{"formula": "LiRuIn2", "sg": "Fm-3m", "xc": "PET-MAD-S 1.6 (machine-learned potential)", "cell volume V (Z = 4) [Å³]": 270.4}
{"formula": "ZrP2O7 (zirconium(IV) pyrophosphate)", "sg": "Pnnm", "xc": "r2SCAN+rVV10", "cell volume [Å³]": 312.0, "number of formula units Z": 2}
{"formula": "CuAl5", "sg": "R-3c", "xc": "DFT (PBE)", "unit cell volume (hexagonal axes) [Å³]": 567.1, "number of atoms in the cell": 36}
{"formula": "fcc copper", "xc": "PBE+D3", "cell volume [Å³]": 45.77, "number of atoms in the cell": 4}
{"formula": "La8NTe3S3", "sg": "R-3m", "xc": "r2SCAN+rVV10", "unit cell volume (hexagonal axes) [Å³]": 1357, "number of formula units Z": 3}
{"formula": "TlInCl2", "sg": "Pmma", "xc": "r2SCAN+rVV10", "unit-cell volume (8 atoms) [Å³]": 231.0}
{"formula": "MgInAsTe", "sg": "P3m1", "xc": "r2SCAN+rVV10", "unit-cell volume [Å³]": 122.2, "number of formula units Z": 1}
{"formula": "CsTiO(OH)3", "sg": "R-3m", "xc": "hybrid DFT (HSE06)", "unit cell volume (hexagonal axes, Z = 6) [Å³]": 841.9}
{"formula": "PdGaO2", "sg": "P6_3/mmc", "xc": "DFT (r2SCAN)", "unit cell volume [Å³]": 90.24, "number of atoms in the cell": 8, "volume per atom [Å³]": 11.28}
{"formula": "YAlTe2", "sg": "Pm", "xc": "DFT (PBEsol)", "volume of the unit cell (Z = 1) [Å³]": 102.0}
{"formula": "CrCoGe", "sg": "P6_3/mmc", "xc": "DFT (PBEsol)", "cell volume (6 atoms) [Å³]": 70.87, "volume per atom [Å³]": 11.81}
{"formula": "Ta3NbO10", "sg": "Amm2", "xc": "DFT (PBE)", "unit cell volume (28 atoms) [Å³]": 495.8}